crystal; symmetry; case; experiment; theory; result
ZnGa2Se2S2; C2; at 600 K; -; DFT-r2SCAN; "κ_lat 4.9 W m-1 K-1; lattice thermal conductivity κ_pure of isotopically pure material 5.0 W m-1 K-1; phonon thermal conductivity for a grain size of 100 nm 2.9 W m-1 K-1; lattice contribution to the thermal diffusivity 2.7 mm²/s; CV 1.79 MJ/(m³ K); heat-capacity-weighted phonon–phonon linewidth in per cent of frequency 2.4"
ZnVSiO5; #2; 300 K; -; r2SCAN+U; "κ_lat 4.4 W m-1 K-1; lattice thermal conductivity κ_pure of isotopically pure material 4.4 W m-1 K-1; phonon thermal conductivity for a grain size of 100 nm 3.4 W m-1 K-1; lattice contribution to the thermal diffusivity 1.7 mm²/s; CV 2.65 MJ/(m³ K); heat-capacity-weighted phonon–phonon linewidth in per cent of frequency 2.8"
BaAg2SnSe2S2; #5; 300 K; -; r2SCAN+rVV10; "κL along a 0.57 W m-1 K-1; lattice contribution to the b-axis thermal conductivity 0.48 W m-1 K-1; κ_lat (c axis) 0.77 W m-1 K-1"
La(CN2)Br; #11; 600 K; -; DFT-r2SCAN; "κ_lat 1.9 W m-1 K-1; lattice thermal conductivity κ_pure of isotopically pure material 1.9 W m-1 K-1; phonon thermal conductivity for a grain size of 100 nm 1.7 W m-1 K-1; lattice contribution to the thermal diffusivity 0.91 mm²/s; CV 2.12 MJ/(m³ K); heat-capacity-weighted phonon–phonon linewidth in per cent of frequency 4.8"
beta-NaFeO2-type magnesium silicon nitride; -; 300 K; thermal conductivity 21.9 W/(m K) (ceramic); DFT-r2SCAN; "κ_lat 58 W m-1 K-1; lattice thermal conductivity κ_pure of isotopically pure material 61 W m-1 K-1; phonon thermal conductivity for a grain size of 100 nm 22 W m-1 K-1; lattice contribution to the thermal diffusivity 25 mm²/s; CV 2.37 MJ/(m³ K); heat-capacity-weighted phonon–phonon linewidth in per cent of frequency 0.41"
ZnVO3; #62; 300 K; -; r2SCAN+U; "κL along a 5.5 W m-1 K-1; lattice contribution to the b-axis thermal conductivity 5.1 W m-1 K-1; κ_lat (c axis) 5.2 W m-1 K-1"
Ba4HfS6; #167; 300 K; -; r2SCAN+rVV10; "κ_lat 1.7 W m-1 K-1; lattice thermal conductivity κ_pure of isotopically pure material 1.7 W m-1 K-1; phonon thermal conductivity for a grain size of 100 nm 1.2 W m-1 K-1; lattice contribution to the thermal diffusivity 1.3 mm²/s; CV 1.39 MJ/(m³ K); heat-capacity-weighted phonon–phonon linewidth in per cent of frequency 2.5"
Cu2SnSe2S; #36; 300 K; -; DFT-r2SCAN; "κL along a 5.2 W m-1 K-1; lattice contribution to the b-axis thermal conductivity 5.5 W m-1 K-1; κ_lat (c axis) 6.0 W m-1 K-1"
Cu2PdO4; #2; 300 K; -; DFT-r2SCAN; "κ_lat 16 W m-1 K-1; lattice thermal conductivity κ_pure of isotopically pure material 16 W m-1 K-1; phonon thermal conductivity for a grain size of 100 nm 9.3 W m-1 K-1; lattice contribution to the thermal diffusivity 5.0 mm²/s; CV 3.09 MJ/(m³ K); heat-capacity-weighted phonon–phonon linewidth in per cent of frequency 1.3"
Al2CrS4; #82; 600 K; -; DFT-r2SCAN; "κL along a 3.1 W m-1 K-1; lattice contribution to the b-axis thermal conductivity 3.1 W m-1 K-1; κ_lat (c axis) 3.0 W m-1 K-1"
Ag2GaSbS4; Pmn21; at 300 K; -; DFT-r2SCAN; "κL along a 1.1 W m-1 K-1; lattice contribution to the b-axis thermal conductivity 0.64 W m-1 K-1; κ_lat (c axis) 0.99 W m-1 K-1"
BaB2S4; #14; 600 K; -; DFT-r2SCAN; "κL along a 0.93 W m-1 K-1; lattice contribution to the b-axis thermal conductivity 1.4 W m-1 K-1; κ_lat (c axis) 1.7 W m-1 K-1"
BiGaCr2S6; #11; 600 K; -; DFT-r2SCAN; "κL along a 1.2 W m-1 K-1; lattice contribution to the b-axis thermal conductivity 6.5 W m-1 K-1; κ_lat (c axis) 1.5 W m-1 K-1"
CaV2O6; C2/m; at 300 K; -; DFT-r2SCAN; "κ_lat 4.1 W m-1 K-1; lattice thermal conductivity κ_pure of isotopically pure material 4.1 W m-1 K-1; phonon thermal conductivity for a grain size of 100 nm 3.4 W m-1 K-1; lattice contribution to the thermal diffusivity 1.9 mm²/s; CV 2.13 MJ/(m³ K); heat-capacity-weighted phonon–phonon linewidth in per cent of frequency 3.7"
AgZnIrF6; #163; 300 K; -; DFT-r2SCAN; "κL along a 1.9 W m-1 K-1; lattice contribution to the b-axis thermal conductivity 1.9 W m-1 K-1; κ_lat (c axis) 0.86 W m-1 K-1"
ordered Ga0.2Al0.8Sb; #44; 300 K; -; r2SCAN+rVV10; "κ_lat 37 W m-1 K-1; lattice thermal conductivity κ_pure of isotopically pure material 38 W m-1 K-1; phonon thermal conductivity for a grain size of 100 nm 9.4 W m-1 K-1; lattice contribution to the thermal diffusivity 28 mm²/s; CV 1.31 MJ/(m³ K); heat-capacity-weighted phonon–phonon linewidth in per cent of frequency 0.33"